DFT results

formula & symmetry & functional & result \\
\hline
Gd16CoSi7O40 & P1 & r²SCAN & cell volume V 835.2 Å³; number of formula units Z 1 \\
Mg4AuTl & I422 & PET-OMat-S (machine-learned potential) & volume of the unit cell (12 atoms) 271.3 Å³ \\
V$_4$CuTe$_8$ & F-43m & HSE06 & volume of the conventional unit cell 1309 Å³; number of atoms in the cell 52 \\
Ga$_2$Al$_2$PAs$_3$ & Pmm2 & r²SCAN & volume of the unit cell 177.4 Å³; number of formula units Z 1 \\
TaRhPtMn & I-4m2 & PBEsol & volume of the unit cell 114.9 Å³; number of formula units Z 2; volume per atom 14.37 Å³ \\
Bi$_4$Te & Cm & r2SCAN+rVV10 & conventional cell volume 1051 Å³; number of formula units Z 6 \\
Ru2Ti3 & I4/mmm & PBE & conventional cell volume (10 atoms) 149.8 Å³; volume per atom 14.98 Å³ \\
C8H7ClO & P212121 & r2SCAN+rVV10 & cell volume V (Z = 4) 689.5 Å³ \\
Rb$_7$Mn$_2$F$_{11}$ & Cmmm & r2SCAN+U & unit cell volume 794.8 Å³; number of atoms in the cell 40 \\
MoRh$_2$ & Cmcm & LDA & volume of the conventional unit cell 164.9 Å³; number of formula units Z 4 \\
ScSnN & P-6m2 & PET-MAD-S 1.6 (machine-learned potential) & unit cell volume (Z = 2) 103.2 Å³; volume per atom 17.19 Å³ \\
MnNi6Cu & Fm-3m & r²SCAN & cell volume 350.4 Å³; number of atoms in the cell 32; volume per atom 10.95 Å³ \\
Fe$_2$AuCo$_2$NiGa$_2$ & P-4m2 & PBEsol & conventional cell volume 97.45 Å³; number of formula units Z 1 \\
NiP$_2$ & Pbca & r²SCAN & unit-cell volume 325.4 Å³; number of atoms in the cell 24 \\
CdCuSi$_2$P$_4$ & I-4 & r2SCAN+D3(BJ) & conventional cell volume 306.4 Å³; number of formula units Z 2 \\
PtNiSi$_2$ & P4mm & PET-OMat-S (machine-learned potential) & cell volume V (Z = 1) 53.19 Å³ \\